At the r²SCAN level, amorphous W54Pt24Co17B5 (remark: a learned potential made the glass; some cells are partly ordered) shows a lattice vibrational entropy at room temperature of 4.41 k_B per atom and a zero-point energy (ZPE) of 29.8 meV per atom. According to r2SCAN+rVV10, a-(TiO2)0.758(Nb2O5)0.242 (remark: a learned potential made the glass) has a lattice vibrational entropy at room temperature of 2.15 k_B per atom and a zero-point energy (ZPE) of 73.7 meV per atom. According to r2SCAN+rVV10, amorphous Si47B29Al16Ge8 oxide (remark: a learned potential made the glass) has a lattice vibrational entropy at room temperature of 1.72 k_B per atom and a zero-point energy (ZPE) of 107 meV per atom. At the r2SCAN+rVV10 level, amorphous Hf54Al23Si23 oxynitride with 50% N (remark: a learned potential made the glass) shows a lattice vibrational entropy at room temperature of 2.06 k_B per atom and a zero-point energy (ZPE) of 82.4 meV per atom. According to r2SCAN+rVV10, amorphous La54Hf46 oxide (remark: a learned potential made the glass) has a lattice vibrational entropy at room temperature of 2.87 k_B per atom and a zero-point energy (ZPE) of 57.2 meV per atom. According to r2SCAN+rVV10, a-Ge40Si23S37 (at.%) (remark: a learned potential made the glass) has a lattice vibrational entropy at room temperature of 3.46 k_B per atom and a zero-point energy (ZPE) of 44.6 meV per atom. At the r2SCAN+rVV10 level, a-(In2O3)0.258(ZnO)0.503(HfO2)0.239 (remark: a learned potential made the glass) shows a lattice vibrational entropy at room temperature of 2.74 k_B per atom and a zero-point energy (ZPE) of 59.9 meV per atom. According to r2SCAN+rVV10, amorphous Ga50In27Sn23 oxide (remark: a learned potential made the glass) has a lattice vibrational entropy at room temperature of 2.41 k_B per atom and a zero-point energy (ZPE) of 67.7 meV per atom.